Simulation summary

Formula	Space group	System	Method	Remark	Result
intermetallic IrGa₄Al	I4/mcm	(001) in-plane biaxial strain of -1.2%	N12	-	calculated band gap 0.00 eV
lanthanum rhodium indium germanide La₂Rh₃InGe₄	P4̄m2	-	r2SCAN	-	per-atom electron population of the occupied Ge(4p) states 2.7; barycentre of the filled part of the Ge 4p band referenced to the Fermi energy -3.18 eV
Ni2RhZn	Cmmm	-	r2SCAN	-	formation energy from the elements -0.12 eV atom⁻¹
ScNb₃(PO₄)₆	R3	electrons	HSE06 + SOC	The electrons are so heavy that they may hop rather than move in bands, which the calculation assumes	Seebeck coefficient at 900 K and a carrier concentration of 1e+18 cm⁻³ -795 μV K⁻¹; Seebeck coefficient at 900 K and a carrier concentration of 1e+19 cm⁻³ -597 μV K⁻¹; Seebeck coefficient at 900 K and a carrier concentration of 1e+20 cm⁻³ -398 μV K⁻¹; Seebeck coefficient at 900 K and a carrier concentration of 1e+21 cm⁻³ -197 μV K⁻¹
rubidium zinc scandium fluoride Rb₂Zn₃ScF₁₂	R3̄m	-	r2SCAN	-	average Bader charge of Rb 0.94 e; average Bader charge of Zn 1.63 e; average Bader charge of Sc 2.25 e; average Bader charge of F -0.75 e
Hf3RuCd2	P4/mmm	-	PET-OMat-S (machine-learned potential)	-	K0 106 GPa
SrB₂S₄	P2₁/c	vacant S site (Va_S), 4e Wyckoff site, (x, y, z) = (0.37, 0.6, 0.83)	r2SCAN with HSE06 band edges	further charges may be stable	emission FWHM at 300 K for hole capture in charge state +1 0.54 eV
AgNi(SO₄)₂	P1̄	-	r2SCAN+U	-	stiffness matrix element C11 82.1 GPa; stiffness matrix element C12 14.6 GPa; stiffness matrix element C13 24.8 GPa; stiffness matrix element C22 73.2 GPa; stiffness matrix element C23 24.5 GPa; stiffness matrix element C33 54.2 GPa
barium bismuth indium selenide Ba₂BiInSe₅	Cmc2₁	antisite Bi on the Ba sublattice (Bi_Ba), 4a site at x = 0, y = 0.11, z = 0, growth conditions giving the lowest defect formation energy	r2SCAN+rVV10 with HSE06 band edges	further charges may be stable	formation energy with the Fermi level at midgap 0.17 eV
magnesium lanthanum chromium oxide MgLa₂CrO₆	R3̄	(0001) in-plane biaxial strain of -1.6%	PBEsol	-	average volume per atom 11.3 Å³ per atom
ordered In₀.₇₅Ga₀.₂₅Se	Cm	sheet, thickness of 2 layers	HISS+SOC	-	calculated band gap 2.14 eV
intermetallic Mg₂Ag₈Al	Immm	-	r2SCAN	-	NN Ag–Al separation 2.57 Å; NN Mg–Ag separation 2.79 Å; nearest-neighbour Ag–Ag distance 2.81 Å
sodium phosphide NaP₇	I4₁/acd	-	r2SCAN	-	average volume per atom 23.9 Å³ per atom
intermetallic LaCo₄	I4/mmm	-	r2SCAN + SOC	-	La orbital moment for magnetization along the a axis -0.010 Bohr magnetons
rubidium strontium magnesium fluoride Rb₃SrMg₂F₉	P3̄m1	-	r2SCAN + SOC	-	VB spin splitting 0.00 meV; valence-band spin-splitting strength αv 0.00 eV Å; conduction-electron spin splitting 0.00 meV; spin-splitting parameter α of the conduction band 0.00 eV Å
RbLiNpBr6	P-31c	-	r2SCAN+U	-	mean Bader basin volume V_Bader of Rb 30.0 Å³; mean Bader basin volume V_Bader of Li 4.0 Å³; mean Bader basin volume V_Bader of Np 19.6 Å³; mean Bader basin volume V_Bader of Br 42.1 Å³
CdCN₂ (cadmium cyanamide)	R3̄m	+1.2% shear, axes [112̄0] and [0001]	HSE06	-	nearest-neighbor distance averaged over all atoms 1.515 Å; minimum first-shell distance around N 1.226 Å; maximum distance from N to its first-shell neighbors 1.226 Å
Cu₂CdSiS₂Se₂	Fmm2	(110) facet, 13.9 Å slab	r2SCAN	-	surface electron affinity (EA) 4.84 eV
Sn₂TiSe₄Te₂	C2/m	P = 1.5 GPa	optB86b-vdW	-	D(E) averaged from about 0.2 eV below to about 0.2 eV above EF 0.398 states/eV per atom
barium lead phosphide BaPb₂P₂	R3̄m	-	HSE06	-	calculated minimum direct band gap 0.40 eV; calculated band gap with SOC 0.19 eV; calculated spin-orbit-corrected direct band-gap energy 0.19 eV
Sc2Re2BC2	P1	-	SevenNet-0 (machine-learned potential)	-	formation energy from the elements -0.43 eV atom⁻¹
scandium cobalt carbide ScCo₃C	Pm3̄m	dilute Al solute	r2SCAN	it replaces Sc	solution enthalpy at the solid solubility limit 0.70 eV; relaxation volume ΔV_rel -6.0 Å³ per solute atom
intermetallic Ca₃Au₄In₇	C2/m	-	r2SCAN	-	bare plasma frequency ωpl 4.26 eV; rms Fermi velocity ⟨v_F²⟩^(1/2) 6.69 ×10⁵ m/s; ρ0λ product 19.4 ×10⁻¹⁶ Ω m²; ωp,min 3.53 eV; maximum plasma energy ħω_p 5.23 eV; ρλ along the most favorable axis 13.4 ×10⁻¹⁶ Ω m²
zinc-blende SiGe	F-43m	B on Si's site next to a vacancy of Si, an ordered alloy	HSE06	B_Si–v_Si(-3) can rearrange into a lower defect; B_Si–v_Si can rearrange into a lower defect; shallow levels aren't counted	most negative stable charge state -3 e
LiTiSi₂O₆	C2/c	-	r2SCAN+U	-	on-site magnetic moment m_Ti 0.71 Bohr magnetons
cobalt tantalum sulfide Co₃Ta₂S₈	Pbam	-	HSE06	-	calculated band gap in one spin channel 0.98 eV
potassium silver vanadium chloride K₂AgVCl₆	I4/m	-	HSE06	-	calculated minimum direct band gap 2.90 eV
Al3Sc(111) on BeO(10−10) (wurtzite structure)	-	-	r2SCAN+rVV10	this method failed a lab check: a work of adhesion's change between two substrates	ideal work of separation 0.510 J m⁻²; work of adhesion (limited to the metal's work of cohesion) 0.510 J m⁻²; contact angle θ 131 °
GdFe2Ge2	I4/mmm	-	r2SCAN	metallic, and in good metals electrons carry most of the heat	ratio of bulk to shear moduli (K/G) 1.86; longitudinal acoustic velocity 4.86 km s⁻¹; shear wave velocity 2.72 km s⁻¹; average speed of sound 3.03 km s⁻¹; θD 351 K; κ_min 0.87 W/(m K)
AgSnSbSe₃	P2₁/m	-	r2SCAN+rVV10	-	me* (3° from [101̄]) 0.17 m_0; me* along b 0.35 m_0; me* (2° from [101]) 0.52 m_0
Y4BiSe2	Cmcm	-	r2SCAN+rVV10	-	ħω_p (intraband, unscreened) 2.09 eV; lowest of the three principal unscreened plasma energies 1.80 eV; energy of the lowest plasmon mode 14.93 eV; Q_LSP (−ε′/ε″) at 633 nm 0.00; solar energy absorption of an opaque layer 52 %; luminous transmittance of a 10 nm thick film 42 %
francium bismuth fluoride FrBi₂F₇	Cmmm	-	HSE06	-	calculated band gap 4.89 eV